Simulation summary

* La3N2 [#166]: r2SCAN+rVV10 electrons outside the atoms per formula unit 0.21